* 4H-SiC (P63mc), Ga on Si's site next to P on C's site: r²SCAN pairing energy ((Ga_{Si}–P_{C})^0 formed from Ga_{Si}^-1 + P_{C}^+1, isolated defects minus complex) 0.55 eV
* low quartz (SiO2), B_{Si}–F_{O} pair: r²SCAN pairing energy ((B_{Si}–F_{O})^0 formed from B_{Si}^-1 + F_{O}^+1, isolated defects minus complex) 3.22 eV
* monoclinic ZrO2 (P21/c), C on O's site next to Sc on Zr's site: r²SCAN pairing energy ((C_{O}–Sc_{Zr})^+1 formed from C_{O}^+2 + Sc_{Zr}^-1, isolated defects minus complex) 0.91 eV, pairing energy ((C_{O}–Sc_{Zr})^-3 formed from C_{O}^-2 + Sc_{Zr}^-1, isolated defects minus complex) -0.65 eV
* hexagonal GaN, Al_{Ga}–Ge_{Ga} pair: HSE pairing energy ((Al_{Ga}–Ge_{Ga})^+1 formed from Al_{Ga}^0 + Ge_{Ga}^+1, isolated defects minus complex) -0.01 eV
* beta-Ga2O3 (C2/m), Hf on Ga's site next to Mg on Ga's site: HSE pairing energy ((Hf_{Ga}–Mg_{Ga})^+1 formed from Hf_{Ga}^+1 + Mg_{Ga}^0, isolated defects minus complex) 0.25 eV, pairing energy ((Hf_{Ga}–Mg_{Ga})^0 formed from Hf_{Ga}^+1 + Mg_{Ga}^-1, isolated defects minus complex) 0.56 eV
* monoclinic InGaZnO4 (P2/m), W_{In}–V_{Zn} pair, chemically ordered alloy: HSE (remark: W_In(+3) may not be converged; the host may rearrange around v_Zn(+1); a lower state of v_Zn(+1) may be missing) pairing energy (Fermi energy at the valence band edge, isolated defects minus complex) -0.85 eV
* cubic Y2O3 (Ia-3), vacancy of Y next to interstitial H: HSE (remark: the host may rearrange around v_Y–H_i(+1)) pairing energy ((V_{Y}–H_{i})^+1 formed from V_{Y}^0 + H_{i}^+1, isolated defects minus complex) 1.17 eV
* hexagonal La2O3, N_{O}–V_{La} pair: HSE (remark: N_O(+4) may not be converged) pairing energy ((N_{O}–V_{La})^+1 formed from N_{O}^+4 + V_{La}^-3, isolated defects minus complex) 3.48 eV
* zinc-blende InP (F-43m), C_{P}–Si_{In} pair: r²SCAN pairing energy ((C_{P}–Si_{In})^0 formed from C_{P}^-1 + Si_{In}^+1, isolated defects minus complex) 0.54 eV
* diamond-cubic Ge (Fd-3m), In on Ge's site next to interstitial H: HSE pairing energy (Fermi energy at the valence band edge, isolated defects minus complex) 0.66 eV, pairing energy (Fermi energy at mid-gap, isolated defects minus complex) 0.66 eV, pairing energy (Fermi energy at the conduction band edge, isolated defects minus complex) 0.06 eV, pairing energy (neutral pair from neutral constituents, isolated defects minus complex) 1.33 eV
* c-Si, P_{Si}–Si_{i} pair: HSE (remark: P_Si–Si_i(-1) has rearranged away from the named sites) pairing energy ((P_{Si}–Si_{i})^-1 formed from P_{Si}^+1 + Si_{i}^-1 + e⁻, isolated defects minus complex) 1.71 eV
* h-BN, Mg_{B}–V_{B} pair: PBE0 (remark: Mg_B–v_B(-3) may not be converged; Mg_B–v_B can rearrange into a lower defect; v_B can rearrange into a lower defect) pairing energy ((Mg_{B}–V_{B})^-3 formed from Mg_{B}^-1 + V_{B}^-2, isolated defects minus complex) 0.86 eV